Computed values

zinc-blende GaAs, Cu_Ga-N_As pair
functional: HSE06
binding energy (positive if they attract) (Fermi level at the valence band's top): 0.17 eV
binding energy (positive if they attract) (Fermi level at mid-gap): 0.27 eV
binding energy (positive if they attract) (Fermi level at the conduction band's bottom): 0.27 eV
binding energy (positive if they attract) (between neutral defects): 0.17 eV

Y6TeO12 (R-3), electrons
functional: HSE06 with spin–orbit coupling
Seebeck coefficient at 900 K (doping 1e+18 per cm³): -617 μV/K
Seebeck coefficient at 900 K (doping 1e+19 per cm³): -420 μV/K
Seebeck coefficient at 900 K (doping 1e+20 per cm³): -229 μV/K
Seebeck coefficient at 900 K (doping 1e+21 per cm³): -76 μV/K